First-principles data

[HSE06] InGa4Te7 (Pmn21): calculated smallest valence-to-conduction band separation at the same k-point = 0.57 eV
[HSE06] vanadocene (C10H10V): calculated smallest valence-to-conduction band separation at the same k-point = 3.81 eV